Simulation summary

Within HSE06+SOC, Cd0.25Zn0.75O/Cd0.125Zn0.875O on Cd0.25Zn0.75O(10−10) is found to have a CBO (Cd0.125Zn0.875O − Cd0.25Zn0.75O) of 0.198 eV, a calculated band gap E_g of Cd0.25Zn0.75O of 1.901 eV and a calculated band gap E_g of Cd0.125Zn0.875O of 2.079 eV.
Within HSEsol, spinel CdRh2O4 is found to have a calculated E_gap of 2.7 eV.
Within r2SCAN+rVV10, NpBr6Cl (space group C2/m, #12) is found to have a Br–Br nearest-neighbor distance of 2.32 Å, a Np–Br nearest-neighbor distance of 2.62 Å and a Np–Cl nearest-neighbor distance of 2.66 Å.
RaSnTeO6 (space group P312, #149) was studied in r²SCAN, where its electric field gradient (EFG) V_zz at oxygen nuclei equals 10.3 ×10²¹ V/m², its quadrupole asymmetry parameter for oxygen equals 0.64, its magnitude of e²qQ/h at the O site equals 6.39 MHz and its highest pure quadrupole resonance frequency of oxygen equals 1.80 MHz.
Cs2LiGaAs2 (space group Ibam) was studied in r2SCAN+rVV10, where its calculated E_gap equals 1.4 eV.
Within r²SCAN, ScNbO4 (space group I41/amd, #141) is found to have a D_calc of 4.280 g/cm³, an average nearest-neighbour interatomic distance of 1.882 Å, an a of 6.895 Å, a lattice parameter c of 6.589 Å and an average distance from the Sc site to its 8 nearest neighbors of 2.312 Å.
A complex of an As dopant on a N site and the N self-interstitial (As_N–N_i) in wurtzite GaN (space group P63mc, #186) was studied in HSE, where its pairing energy (Fermi level in the middle of the gap, energy released on pairing) equals -0.33 eV and its pairing energy (neutral pair from neutral constituents, energy released on pairing) equals -0.26 eV.
Within r²SCAN, LuRh2 Laves phase is found to have a formation enthalpy of -0.8 eV atom⁻¹.
Within r²SCAN, Ti6InSi (space group P-6m2, #187) is found to have an electric field gradient (EFG) V_zz at indium nuclei of -1.06 ×10²¹ V/m², a quadrupole asymmetry parameter for indium of 0.03, a magnitude of e²qQ/h at the In site of 19.9 MHz, a highest pure quadrupole resonance frequency of indium of 3.31 MHz, an electric field gradient (EFG) V_zz at silicon nuclei of -0.74 ×10²¹ V/m² and a quadrupole asymmetry parameter for silicon of 0.02.
Within r2SCAN+SOC, C6H8ClNO2 (space group P-1, #2) is found to have an electronic band gap at the r2SCAN+SOC level of 3.17 eV.
ZrCoNiAl (space group F-43m) was studied in r2SCAN+SOC, where its orbital moment of Zr for a-axis magnetisation equals -0.005 Bohr magnetons, its orbital moment of Co for a-axis magnetisation equals 0.044 Bohr magnetons and its orbital moment of Ni for a-axis magnetisation equals 0.033 Bohr magnetons.
Y2ZnIn2 (space group Amm2, #38) was studied in r²SCAN, where its Zn–In nearest-neighbor distance equals 2.71 Å, its Y–Zn nearest-neighbor distance equals 3.13 Å and its Y–In nearest-neighbor distance equals 3.17 Å.
Within HSE06+SOC, holes in Yb4Mg4Fe3H22 (space group P-43m) (remark: The holes are so heavy that they may hop rather than move in bands, which the calculation assumes) is found to have a thermopower S with 1e+18 carriers/cm³ at 900 K of -827 μV K⁻¹ and a thermopower S with 1e+21 carriers/cm³ at 900 K of 439 μV K⁻¹.
I4mm BaSrTi2O6(100) [perovskite (110)] on R-3m RbErO2(10-11) was studied in r2SCAN+rVV10, where its work of separation W_sep equals 1.08 J m⁻², its minimum interfacial distance equals 1.87 Å and its dipole-induced potential shift at the interface equals 3.09 eV.
RbSeO4 (space group P-1, #2) was studied in PBEsol+D3, where its calculated E_gap equals 3.3 eV.
1T-PtS2 was studied in r2SCAN+rVV10 shifted to the HSE06 gap, where its long-wavelength refractive index equals 3.74, its optical permittivity ε_opt equals 14.0, its RI at 589 nm equals 5.45, its optical birefringence (λ → ∞) equals 0.569, its birefringence at 589 nm equals 1.177 and its absorption threshold for vertical transitions at α = 1 μm⁻¹ equals 1.62 eV.